DFT results

According to DFT-r2SCAN, Ta2Pt3 in P3m1 (at 12 GPa) has a volume of 15.6 Å³/atom.
According to DFT-r2SCAN, BaGa4Sn12 in Im-3, No. 204 has an elastic constant (C11) of 80.5 GPa, an elastic constant (C12) of 33.4 GPa and an elastic constant (C44) of 6.9 GPa.